Simulation summary

According to DFT-r2SCAN, Mg$_{2}$CdP$_{2}$ (No. 156) (remark: doubtful: two programs disagree under PBEsol) has a lattice thermal conductivity κ$_{L}$ along c at room temperature of 1.473 W/(m K).